{"compound": "Ho4OsZn3", "space_group": "Im-3m, No. 229", "method": "DFT (r2SCAN)", "atomic volume [Å³ per atom]": 20.9}
{"compound": "α-cadmium uranate", "method": "r2SCAN+rVV10", "volumetric mass density [g cm⁻³]": 9.21, "ΔE vs. competing phases [meV atom⁻¹]": -65, "cohesive energy (E_coh) [eV/atom]": 5.81}
{"compound": "Si4TaW", "space_group": "Cmmm, No. 65", "method": "DFT-PBEsol", "electrical resistivity at 300 K [micro-ohm cm]": 12.1}
{"compound": "BBiMgO4", "space_group": "Pnma, No. 62", "method": "DFT (r2SCAN)", "r2SCAN electronic dielectric constant": 3.74}
{"compound": "InGa2P3", "space_group": "I-4m2", "method": "DFT-PBEsol", "softest optical mode frequency at q = 0 (negative if unstable) [1/cm]": 71.18, "average lattice thermal conductivity at 300 K [W/m·K]": 44.23, "κph(300 K) perpendicular to the c axis [W/m·K]": 50.59, "mean phonon thermal conductivity κph at 300 K, excluding phonon-isotope scattering [W/m·K]": 46.11}
{"compound": "AlMoTiW", "space_group": "F-43m, No. 216", "method": "DFT (r2SCAN)", "atomic volume [Å³ per atom]": 15.5}
{"compound": "SrZrO3", "space_group": "Pm-3m", "system": "at 5 GPa", "method": "DFT-PBE", "softest optical mode frequency at q = 0 (negative if unstable) [1/cm]": -74.38}
{"compound": "3R-cuprous aluminate", "system": "at 4 GPa", "method": "DFT-PBEsol", "Hill shear modulus [GPa]": 83.75, "polycrystalline Young's modulus (Hill) [GPa]": 220.3, "elastic stiffness c11 [GPa]": 325.3, "elastic stiffness c12 [GPa]": 86.80, "elastic stiffness c13 [GPa]": 105.9}
{"compound": "PbSe2Sn", "space_group": "R-3m, No. 166", "method": "DFT (LDA)", "remark": "doubtful: it includes the strain energy of another functional's geometry", "ΔHf [eV/atom]": -0.48}
{"compound": "B2InP3", "space_group": "I-4m2, No. 119", "method": "PET-OMAD-S (machine-learned potential)", "softest optical mode frequency at q = 0 (negative if unstable) [1/cm]": 97.74}
{"compound": "ClH3Na4", "space_group": "Pm-3m, No. 221", "method": "DFT (LDA)", "polycrystalline longitudinal sound velocity [km/s]": 5.706, "transverse acoustic velocity vT in polycrystalline form [km/s]": 3.444, "Debye temperature from elastic constants [K]": 447.2}
{"compound": "AlAs3Ga2", "space_group": "I-4m2, No. 119", "method": "PET-OMAD-S (machine-learned potential)", "average lattice thermal conductivity at 300 K [W/m·K]": 26.57, "κph(300 K) perpendicular to the c axis [W/m·K]": 28.59, "mean phonon thermal conductivity κph at 300 K, excluding phonon-isotope scattering [W/m·K]": 26.90}